Simulation summary

Within HSE06 + SOC, the junction between AlAs1−xSbx (x = 0.75) and InAs, coherently strained to (001)-oriented InAs is found to have an electron barrier from the first layer into the second of -1.219 eV, a hole barrier from the first layer into the second of 0.107 eV, a computed first layer's gap of 1.412 eV and a computed second layer's gap of 0.300 eV.
Within HSE06 + SOC, In0.25Al0.75P/In0.0625Ga0.9375As on GaAs(001) is found to have an electron barrier from the first layer into the second of -0.002 eV, a hole barrier from the first layer into the second of -0.856 eV, a computed first layer's gap of 2.049 eV and a computed second layer's gap of 1.191 eV.
the junction between β-AlInxGa1−xO3 (x = 0.25) and β-Al1.25In0.5Ga0.25O3, coherently strained to (001)-oriented β-AlIn0.25Ga0.75O3 was studied in a dielectric-dependent hybrid + SOC, where its electron barrier from the first layer into the second equals -0.130 eV, its computed first layer's gap equals 5.753 eV and its computed second layer's gap equals 5.604 eV.
the junction between In0.1875Al0.0625Ga0.75As and InP, coherently strained to (110)-oriented InP was studied in HSE06 + SOC, where its electron barrier from the first layer into the second equals 0.283 eV, its hole barrier from the first layer into the second equals 0.493 eV, its computed first layer's gap equals 0.608 eV and its computed second layer's gap equals 1.384 eV.
Within HSE06 + SOC, the junction between InP and Cd0.1875Mg0.8125S0.125Se0.875, coherently strained to (110)-oriented InP (remark: this method failed a lab check: barrier for electrons) is found to have an electron barrier from the first layer into the second of 0.495 eV.
Within HSE06 + SOC, the junction between AlAs0.25P0.6875Sb0.0625 and Al0.875Ga0.125As0.875P0.125, coherently strained to (001)-oriented GaP0.9375Sb0.0625 is found to have an electron barrier from the first layer into the second of 0.175 eV, a hole barrier from the first layer into the second of -0.191 eV, a computed first layer's gap of 1.735 eV and a computed second layer's gap of 1.720 eV.
the junction between AlxGa1−xSb (x = 0.875) and AlSb, coherently strained to (001)-oriented Al0.875Ga0.125Sb was studied in HSE06 + SOC, where its electron barrier from the first layer into the second equals 0.006 eV, its hole barrier from the first layer into the second equals 0.057 eV, its computed first layer's gap equals 1.470 eV and its computed second layer's gap equals 1.533 eV.
Within HSE06 + SOC, the junction between MgSe and Zn0.125Mg0.875S0.1875Se0.8125, coherently strained to (001)-oriented InP is found to have an electron barrier from the first layer into the second of -0.106 eV, a hole barrier from the first layer into the second of -0.057 eV, a computed first layer's gap of 3.524 eV and a computed second layer's gap of 3.361 eV.
AlSb/GaSb on AlAs0.375Sb0.625(001) was studied in HSE06 + SOC, where its electron barrier from the first layer into the second equals -0.0900 eV, its hole barrier from the first layer into the second equals -0.458 eV, its computed first layer's gap equals 1.24 eV and its computed second layer's gap equals 0.690 eV. Experiment gives the interface of GaSb with AlSb a conduction band offset of 0.487 eV (AlSb's edge is the higher, 300 K) and a valence band offset of 0.4 eV (GaSb's edge is the higher, superlattice).
the junction between InP and In0.625Al0.375As0.8125P0.1875, coherently strained to (110)-oriented InP was studied in HSE06 + SOC, where its electron barrier from the first layer into the second equals 0.135 eV, its hole barrier from the first layer into the second equals -0.191 eV, its computed first layer's gap equals 1.384 eV and its computed second layer's gap equals 1.328 eV.
the junction between In0.6875Ga0.3125As0.5625Sb0.4375 and AlxGa1−xSb (x = 0.1875), coherently strained to (001)-oriented InP0.5Sb0.5 was studied in HSE06 + SOC, where its electron barrier from the first layer into the second equals 0.690 eV, its hole barrier from the first layer into the second equals -0.159 eV, its computed first layer's gap equals 0.0742 eV and its computed second layer's gap equals 0.606 eV.
the junction between Hg0.625Mg0.375Se0.875Te0.125 and CdS1−xSex (x = 0.9375), coherently strained to (001)-oriented GaSb was studied in HSE06 + SOC, where its electron barrier from the first layer into the second equals 0.297 eV, its hole barrier from the first layer into the second equals 0.309 eV, its computed first layer's gap equals 0.807 eV and its computed second layer's gap equals 1.412 eV.
the junction between Al0.75Ga0.25As0.25Sb0.75 and In0.5625Ga0.4375As0.9375Sb0.0625, coherently strained to (110)-oriented InAs0.8125P0.1875 was studied in HSE06 + SOC, where its electron barrier from the first layer into the second equals -1.344 eV, its hole barrier from the first layer into the second equals 0.074 eV, its computed first layer's gap equals 1.461 eV and its computed second layer's gap equals 0.192 eV.
Within HSE06 + SOC, In0.625Ga0.375Sb/AlSb on In0.625Ga0.375Sb(001) is found to have an electron barrier from the first layer into the second of 0.685 eV, a hole barrier from the first layer into the second of 0.320 eV, a computed first layer's gap of 0.127 eV and a computed second layer's gap of 1.132 eV.
the junction between Al0.875Ga0.125P0.6875Sb0.3125 and In0.1875Al0.125Ga0.6875As0.0625P0.9375, coherently strained to (001)-oriented AlAs0.4375P0.5625 was studied in HSE06 + SOC, where its electron barrier from the first layer into the second equals 0.375 eV, its hole barrier from the first layer into the second equals 0.551 eV, its computed first layer's gap equals 1.21 eV and its computed second layer's gap equals 2.13 eV.
the junction between GaSb and InAs1−xPx (x = 0.9375), coherently strained to (001)-oriented InAs0.0625P0.9375 was studied in HSE06 + SOC, where its electron barrier from the first layer into the second equals -0.568 eV, its hole barrier from the first layer into the second equals 1.22 eV, its computed first layer's gap equals 0.658 eV and its computed second layer's gap equals 1.30 eV.
the junction between β-Ga2O3 and β-(AlxGa1−x)2O3 (x = 0.375), coherently strained to (001)-oriented β-Al0.75Ga1.25O3 was studied in a dielectric-dependent hybrid + SOC, where its electron barrier from the first layer into the second equals 0.687 eV, its computed first layer's gap equals 5.210 eV and its computed second layer's gap equals 5.937 eV.
CdTe/MgTe on CdTe(110) was studied in HSE06 + SOC, where its electron barrier from the first layer into the second equals 0.954 eV, its hole barrier from the first layer into the second equals 0.671 eV, its computed first layer's gap equals 1.266 eV and its computed second layer's gap equals 2.891 eV.
the junction between PbTiO3 and Ca0.5Pb0.5Sn0.25Ti0.75O3, coherently strained to (001)-oriented LSAT was studied in a dielectric-dependent hybrid + SOC (remark: this method failed a lab check: barrier for electrons), where its electron barrier from the first layer into the second equals 0.155 eV.
the junction between InxAl1−xP (x = 0.0625) and AlAs1−xPx (x = 0.3125), coherently strained to (001)-oriented GaAs was studied in HSE06 + SOC, where its electron barrier from the first layer into the second equals 0.223 eV, its hole barrier from the first layer into the second equals -0.213 eV, its computed first layer's gap equals 1.919 eV and its computed second layer's gap equals 1.930 eV.
Within HSE06 + SOC, the junction between Zn0.125Cd0.875Se0.875Te0.125 and In0.1875Al0.8125P0.0625Sb0.9375, coherently strained to (110)-oriented GaSb (remark: this method failed a lab check: barrier for electrons) is found to have an electron barrier from the first layer into the second of 1.049 eV.
Within HSE06 + SOC, the junction between InP and In0.625Al0.3125Ga0.0625As, coherently strained to (001)-oriented InP is found to have an electron barrier from the first layer into the second of -0.037 eV, a hole barrier from the first layer into the second of -0.317 eV, a computed first layer's gap of 1.384 eV and a computed second layer's gap of 1.030 eV.
Within a dielectric-dependent hybrid + SOC, the junction between SrTiO3 and K0.5Ag0.5Nb0.5Sb0.5O3, coherently strained to (001)-oriented SrTiO3 (remark: this method failed a lab check: barrier for electrons) is found to have an electron barrier from the first layer into the second of 0.415 eV.
Within a dielectric-dependent hybrid + SOC, BaZr0.25Ti0.75O3/YSc0.5Lu0.5O3 on BaZr0.25Ti0.75O3(001) (remark: this method failed a lab check: barrier for electrons) is found to have an electron barrier from the first layer into the second of 3.622 eV.